Simulation summary

[BEEF-vdW] Al5Co2 in P63/mmc: net spin moment = 0.00 Bohr magnetons per atom
[DFT-r2SCAN] SrPH in P21/m: zz component of the Sr electric-field-gradient tensor in its principal axis system = -0.83 ×10²¹ V/m², asymmetry parameter η of the Sr EFG tensor = 0.17, magnitude of the Sr quadrupole coupling constant = 6.10 MHz, maximum strontium nuclear quadrupole resonance (NQR) frequency = 1.02 MHz, zz component of the P electric-field-gradient tensor in its principal axis system = 10.6 ×10²¹ V/m², asymmetry parameter η of the P EFG tensor = 0.00
[DFT-r2SCAN] CdSe3I2(11-24) slab in P-3 (remark: perhaps lowered by a distortion): γ_surf = 0.08 J/m²
[DFT-r2SCAN] Ni4WTa3B4 in Pmm2: formation energy = -0.55 eV per atom
[DFT-r2SCAN] Li2SiO3 in Cmc21: average electron effective mass = 0.57 m0
[r2SCAN+rVV10] Fm-3m Ar(100)/R-3m B6O(01-12) interface: interface separation energy = 0.129 J/m², minimum distance across the interface d_min = 3.55 Å, interface dipole potential step ΔV = -0.100 eV
[r2SCAN+SOC] PdFe2V in P4/mmm: orbital magnetic moment of vanadium with spins along c = -0.017 μ_B, orbital magnetic moment of palladium with spins along c = 0.009 μ_B, mL(V) with spins along the a direction = -0.020 μ_B
[r2SCAN+rVV10] Pm-3m ScRh3(110)/F-43m ZnS(110) interface (remark: this method failed a lab check: work of separation): interface separation energy = 2.36 J/m²
[r2SCAN+rVV10 with HSE06 band edges] sulvanite-type NbCu3Te4, Nb-site vacancy, in the growth that favours it most: defect formation energy of the -2 charge state for EF at the valence band edge = 3.60 eV, defect formation energy of the -3 charge state for EF at the valence band edge = 5.40 eV, defect formation energy of the -4 charge state for EF at the valence band edge = 7.43 eV
[r2SCAN+rVV10] R-3c LaAlO3(10-14) on P-4m2 Ga2AsP(112) [zincblende (110)]: interface separation energy = 1.59 J/m², minimum distance across the interface d_min = 1.94 Å, interface dipole potential step ΔV = -1.88 eV
[r2SCAN+rVV10] amorphous Si12Te49Se39 (remark: a learned potential made the glass): mass per unit volume = 4.79 g/cm³
[DFT (LDA)] Ti2LaCsO6 in C2/m: mean atomic volume = 16.8 Å^3/atom